Calculated properties

Crystal & Symmetry & System & Method & Remark & Highest optical phonon frequency at Γ [cm^-1] \\
\hline
MgLaCu2 & Fm-3m & +3.6% biaxial strain in the (111) plane & optB88-vdW & doubtful: the result may have an error that comes from the set-up or the analysis; without LO-TO splitting & 260 \\